First-principles data

When MgPd2Si2 (space group Cmcm) is calculated with r2SCAN, the volume of the unit cell (20 atoms) is 326.3 Å³ and the volume per atom is 16.32 Å³.
We ran r2SCAN+SOC on C3Mo2Si3W4 (space group P3m1) and found that its volume of the unit cell (12 atoms) is 149.4 Å³ and its volume per atom is 12.45 Å³.
When AgAuInY (space group F-43m) is calculated with r2SCAN, the volume of the unit cell (16 atoms) is 335.1 Å³ and the volume per atom is 20.94 Å³.
We ran vdW-DF-cx on Cu2In2MgS5 (space group C2221) and found that its volume of the unit cell (Z = 4) is 854.8 Å³.
When BN2Ni (space group P-6m2) is calculated with rVV10, the volume of the unit cell is 46.69 Å³, the number of atoms in the cell is 4 and the volume per atom is 11.67 Å³.
When β-H2Mg (space group Pa-3) is calculated with LDA, the volume of the unit cell (12 atoms) is 105.9 Å³.
When InNaPd (space group Cmcm) is calculated with r2SCAN, the volume of the unit cell is 298.3 Å³ and the number of atoms in the cell is 12.
When Al2Cu7Sn (space group Amm2) is calculated with r2SCAN, the volume of the unit cell (Z = 2) is 261.2 Å³.
When CrO6Ti2 (space group P-1) is calculated with r2SCAN+U, the volume of the unit cell (Z = 1) is 96.03 Å³.
When PtS6Se2Zr3 (space group C2/m) is calculated with r2SCAN+rVV10, the volume of the unit cell (24 atoms) is 536.1 Å³.
We ran r2SCAN+U on BaSr7Mo8O24 (space group P2) and found that its volume of the unit cell is 518.0 Å³ and its number of formula units Z is 1.
When Li4Tl2Al2SeS7 (space group P1) is calculated with PBEsol, the volume of the unit cell (16 atoms) is 350.7 Å³.
We ran r2SCAN on LuO4Pu2 (space group Fd-3m) and found that its volume of the unit cell is 918.4 Å³ and its number of atoms in the cell is 56.
When NaSe4U (space group R-3m) is calculated with PBEsol, the volume of the unit cell (hexagonal axes) is 448.4 Å³ and the number of atoms in the cell is 18.
When Ca4K2O16Si4U (space group P-1) is calculated with r2SCAN, the volume of the unit cell is 391.2 Å³ and the number of formula units Z is 1.
When Cu2GeP4Sn (space group I-4) is calculated with BEEF-vdW, the volume of the unit cell is 331.4 Å³, the number of formula units Z is 2 and the volume per atom is 20.71 Å³.
When As4CsKMg4Na2 (space group I4mm) is calculated with PBEsol, the volume of the unit cell is 640.4 Å³, the number of formula units Z is 2 and the volume per atom is 26.69 Å³.
We ran GFN1-xTB (tight binding) on ordered Sn0.25Si0.125Ge0.625 (space group Ima2) and found that its volume of the unit cell (32 atoms) is 825.7 Å³.
We ran MACE-MPA-0 (machine-learned potential) on MoPt4Si6Ta (space group Pm) and found that its volume of the unit cell is 180.8 Å³ and its number of atoms in the cell is 12.
We ran r2SCAN+U on CCoNa5O5 (space group P2) and found that its volume of the unit cell (12 atoms) is 179.5 Å³.
When AlO8Te2V (space group P21/c) is calculated with r2SCAN0, the volume of the unit cell is 622.1 Å³ and the number of atoms in the cell is 48.
When Er3Li3Sb4 (space group I-43d) is calculated with r2SCAN, the volume of the unit cell (40 atoms) is 905.6 Å³.
We ran SevenNet-l3i5 (machine-learned potential) on CNTaW (space group Pmm2) and found that its volume of the unit cell (4 atoms) is 42.79 Å³.
We ran r2SCAN on Li2O6SnTe (space group P-31c) and found that its volume of the unit cell is 240.4 Å³ and its number of formula units Z is 2.
When GeNa2O4Zn (space group C2221) is calculated with PBE+D3, the volume of the unit cell (Z = 4) is 437.1 Å³.
We ran r2SCAN+U on Ba4FeO12SrW2 (space group P2/m) and found that its volume of the unit cell is 294.2 Å³ and its number of atoms in the cell is 20.
We ran r2SCAN+rVV10 on HfTaGe (space group I4/mmm) and found that its volume of the unit cell (Z = 4) is 216.7 Å³.
When Ni5Sb5Ti4 (space group I-4) is calculated with r2SCAN, the volume of the unit cell (28 atoms) is 504.0 Å³.
When WSnS4 (space group Imma) is calculated with PET-OMAD-S (machine-learned potential), the volume of the unit cell (24 atoms) is 531.8 Å³ and the volume per atom is 22.16 Å³.
When NiSn2Sr (space group Cmcm) is calculated with r2SCAN+rVV10, the volume of the unit cell is 383.8 Å³ and the number of atoms in the cell is 16.
When AgLi (space group P63/mmc) is calculated with PET-MAD-S 1.6 (machine-learned potential), the volume of the unit cell is 64.16 Å³ and the number of formula units Z is 2.
When AlN3Ti4 (space group P63/mmc) is calculated with r2SCAN+rVV10, the volume of the unit cell is 179.0 Å³ and the number of formula units Z is 2.